- SrNi<sub>4</sub>Si<sub>2</sub> in I4/mcm: DFT-r2SCAN unit-cell volume (28 atoms) 391.4 Å³, volume per atom 13.98 Å³
- Sr<sub>2</sub>PtCu in R3m: DFT (LDA) cell volume (hexagonal axes) 357.4 Å³, number of formula units Z 3
- B2 MgLi in Pm-3m: DFT-PBEsol unit cell volume 39.71 Å³, number of atoms in the cell 2, volume per atom 19.85 Å³
- lithium hydride in Fm-3m: DFT-PBE unit cell volume 64.32 Å³, number of atoms in the cell 8, volume per atom 8.040 Å³
- WMo<sub>2</sub>Si<sub>6</sub> in C222: PET-OMAD-S (machine-learned potential) unit cell volume 238.5 Å³, number of atoms in the cell 18
- NaCl-type calcium telluride: BLYP volume of the conventional unit cell (Z = 4) 274.2 Å³
- GaB<sub>5</sub>As<sub>6</sub> in Pmm2: r2SCAN+D3(BJ) unit-cell volume 178.0 Å³, number of atoms in the cell 12
- Zn4HfSnO8 in P2/m: DFT-PBEsol unit cell volume (Z = 1) 162.5 Å³
- HgCd3Se2Te2 in R3m: DFT-r2SCAN unit cell volume (hexagonal axes) 771.0 Å³, number of formula units Z 3, volume per atom 32.12 Å³
- WRh<sub>2</sub>Al in P4/mmm: DFT-PBEsol conventional cell volume 55.04 Å³, number of atoms in the cell 4
- RbMnScSe<sub>3</sub> in Cmcm: r2SCAN+rVV10 conventional cell volume 634.3 Å³, number of formula units Z 4
- MgGa3 in I4/mmm: DFT-r2SCAN conventional cell volume (16 atoms) 285.6 Å³